First-principles data

Q: What does r²SCAN with HSE06 band edges give for V_Rb in HoNaRb2F6 in No. 87 (in the growth that favours it most) (remark: further charges may be stable)?
A: The energy of defect formation with the Fermi level at the gap centre is -0.80 eV.

Task: estimate the r²SCAN result for Co3Hf2Si4 in No. 64.
Answer: R(450 nm) 44 %, R(550 nm) 44 %, R(633 nm) 47 % and R(650 nm) 48 %

Q: What does r²SCAN give for ordered Ge0.75Si0.25 in No. 115?
A: The lattice vibrational free energy at 50 K is 42 meV/atom, the lattice vibrational free energy at 100 K is 39 meV/atom, the lattice vibrational free energy at 200 K is 24 meV/atom, the lattice vibrational free energy at 298 K is 0.0 meV/atom, the lattice vibrational free energy at 600 K is -115 meV/atom and the lattice vibrational free energy at 1000 K is -327 meV/atom.

Q: What does r²SCAN give for Co2Fe3 in No. 166?
A: The optical dielectric constant (real part, 633 nm) is -1.9 and the optical dielectric constant (imaginary part, 633 nm) is 16.

Q: What does r²SCAN+rVV10 give for the (0001) surface of Sc2SnTe4 in R-3m?
A: The γ_surf is 0.14 J/m^2.

Q: What does r²SCAN+rVV10 give for La3CTe in P21/m?
A: The net spin moment μS from a spin-orbit calculation is 0.83 μB per formula unit.

Task: estimate the HSE result for PuI2F in No. 160.
Answer: calculated Eg 2.57 eV

Q: What does HSE06 + spin-orbit coupling give for holes in the valence band of cubic Rb2Te (remark: The holes are so heavy that they may hop rather than move in bands, which the calculation assumes)?
A: The absolute Seebeck coefficient S(T = 300 K) at doping level N = 1e+18 cm⁻³ is 723 uV/K, the absolute Seebeck coefficient S(T = 300 K) at doping level N = 1e+19 cm⁻³ is 525 uV/K, the absolute Seebeck coefficient S(T = 300 K) at doping level N = 1e+20 cm⁻³ is 328 uV/K and the absolute Seebeck coefficient S(T = 300 K) at doping level N = 1e+21 cm⁻³ is 144 uV/K.

Q: What does HSE06 + spin-orbit coupling give for SnZn2SiAs4 in No. 82?
A: The a-axis electrical conductivity per relaxation time σ/τ of the undoped material at 900 K is 0.0014 ×10¹⁸ per Ω m s and the undoped electrical conductivity over relaxation time along the c axis at 900 K is 0.0011 ×10¹⁸ per Ω m s.

Task: estimate the r²SCAN result for KCsI2O6 in No. 6 (+1.5% biaxial strain in the (001) plane).
Answer: electron band mass 0.62 mₑ

Task: estimate the r²SCAN result for MgSc3O in No. 8.
Answer: worst-axis resistivity scaling figure of merit ρ0 × λ 46.4 ×10⁻¹⁶ Ω m² and charge-current spin polarization Pj -1 %

Q: What does r²SCAN give for TcVN in No. 129?
A: The cell volume per atom is 10.6 Å³ per atom.

Task: estimate the r²SCAN result for AgCuS2O8 in No. 12 (remark: may be too low, without LO-TO splitting).
Answer: highest phonon frequency ω_max 1158 1/cm

Q: What does r²SCAN give for Cd3Ag2P10 in No. 160?
A: The density of states effective mass for electrons is 0.54 mₑ, the conduction-band effective DOS at 300 K is 9.9e+18 per cm³, the E_CB2 − E_CB1 is 0.75 eV, the effective mass of holes is 0.53 mₑ, the density-of-states mass md* for holes is 2.1 mₑ and the effective valence band density of states (300 K) is 7.6e+19 per cm³.

Q: What does r²SCAN give for MnCoPt2 in P4/mmm?
A: The net magnetic moment μ is 0.00 μB/atom.

Q: What does r²SCAN give for the 121Sb Mössbauer spectrum of V4C2SbAs in P-6m2?
A: The chemical isomer shift of antimony with respect to InSb is -0.13 mm/s, the Mössbauer quadrupole coupling of antimony is 11.24 mm/s, the antimony electric field gradient (Vzz) is -25.6 ×10²¹ V/m² and the EFG asymmetry parameter η at the Sb site is 0.00.

Task: estimate the r²SCAN with HSE06 band edges result for P_Cr in Cr4BiRbO14 in No. 14 (site 4e at 0.23 0.05 0.63).
Answer: ZPL energy for electron capture by the 0 charge state 2.11 eV, average vibrational quantum for electron capture by a centre of charge 0 69 meV and PL band width W(300 K) for electron capture by the 0 state 0.61 eV

Q: What does r²SCAN+rVV10 give for Tl(IO3)(SeO4) in P-1?
A: The exfoliation energy is 37.9 meV Å⁻² and the non-dispersion part of the exfoliation energy is 25.5 meV Å⁻².

Q: What does r²SCAN give for the (110) surface of PbPtSe in P213?
A: The work function φ is 4.17 eV.

Task: estimate the r²SCAN+rVV10 with HSE06 band edges result for rhombohedral NaN3(01-12) covered by tetragonal AlGaAs2(001) [zincblende (100)].
Answer: valence band lineup (film measured from the substrate) 2.22 eV and conduction band lineup (film measured from the substrate) -1.26 eV

Task: estimate the r²SCAN result for GaCu3Zr2 in No. 69.
Answer: mean atoms-in-molecules (AIM) basin volume for Zr 14.6 Å^3, mean atoms-in-molecules (AIM) basin volume for Cu 16.0 Å^3 and mean atoms-in-molecules (AIM) basin volume for Ga 17.7 Å^3

Task: estimate the r²SCAN with HSE06 band edges result for Se_As in Ga3CuAs2Se2 in No. 115 (in the growth that favours it most).
Answer: energy of defect formation with the Fermi level at the gap centre 0.42 eV

Task: estimate the r²SCAN+rVV10 result for Bi4Ag3CaSr2 in No. 115.
Answer: imaginary part of the interband dielectric function at 0.5 eV 5.5, imaginary part of the interband dielectric function at 0.75 eV 13, imaginary part of the interband dielectric function at 1 eV 7.3, imaginary part of the interband dielectric function at 1.25 eV 7.0, imaginary part of the interband dielectric function at 1.5 eV 7.1 and imaginary part of the interband dielectric function at 2 eV 14

Task: estimate the r²SCAN result for Hf2NbCo2 in Immm.
Answer: C11 238 GPa, C12 164 GPa, C13 124 GPa, C22 266 GPa, C23 107 GPa and C33 248 GPa

Task: estimate the r²SCAN + spin-orbit coupling result for HgGeSe in No. 156 (remark: The undoped crystal's own electrons and holes change the coefficient by 10 μV/K or more up to 10¹⁹ per cm³ at 300 K, up to 10²⁰ at 600 K and up to 10²⁰ at 900 K, and the second set's often at heavier doping and lower temperature too. Those values, of which some even have their sign reversed, hang on the gap, and on giving electrons and holes the same relaxation time. r2SCAN usually makes a gap too narrow. HSE06 gives these bands a gap of 0.20 eV).
Answer: a-axis electrical conductivity per relaxation time σ/τ of the undoped material at 300 K 0.34 ×10¹⁸ per Ω m s, a-axis electrical conductivity per relaxation time σ/τ of the undoped material at 600 K 2.3 ×10¹⁸ per Ω m s, a-axis electrical conductivity per relaxation time σ/τ of the undoped material at 900 K 5.4 ×10¹⁸ per Ω m s, undoped electrical conductivity over relaxation time along the c axis at 300 K 0.83 ×10¹⁸ per Ω m s, undoped electrical conductivity over relaxation time along the c axis at 600 K 5.1 ×10¹⁸ per Ω m s and undoped electrical conductivity over relaxation time along the c axis at 900 K 12 ×10¹⁸ per Ω m s

Q: What does r²SCAN give for a neutral Co vacancy in Co3Sn2 in Pnma (site 4c at 0.09 0.25 0.12, Co-rich)?
A: The defect formation energy (no ionic relaxation) is 0.13 eV.

Q: What does r²SCAN give for the (101) surface of BeSiP2 in I-42d (ending in half a plane of P over Be, from the bulk band edges)?
A: The E_vac − E_VBM is 5.28 eV.

Q: What does r²SCAN give for the (100) surface of YCo2Si in Cmcm (ending in YCo2Si over YCo2Si)?
A: The half the trace of the surface stress tensor (tensile positive) is 0.7 N/m.

Task: estimate the GGA-PBEsol result for Mo2TiC2 in No. 164.
Answer: volumetric mass density 7.82 g cm⁻³, energy above the convex hull of competing phases -30 meV/atom and DOS(EF) 0.37 per eV per atom

Task: estimate the r²SCAN result for Ba4Pd3 in I-43d.
Answer: 5p-projected electron count per Ba site in the occupied bands 6.0, EF-referenced center of mass of the occupied Ba 5p partial DOS -14.09 eV, 4d-projected electron count per Pd site in the occupied bands 9.7 and EF-referenced center of mass of the occupied Pd 4d partial DOS -2.66 eV

Task: estimate the r²SCAN+rVV10 result for a GaS/WSSe van der Waals heterostructure.
Answer: interlayer binding energy per unit area 15.11 meV Å⁻², interlayer distance 3.545 Å and potential step due to the interface dipole -0.012 eV

Task: estimate the GGA-PBEsol result for MgZnK2F6 in Fm-3m.
Answer: min. optical phonon freq. at Γ (imag. as negative) 63.72 1/cm, ε∞ (isotropic average) 2.240, direction-averaged n(0) 1.497 and double refraction (ne − no) 0.000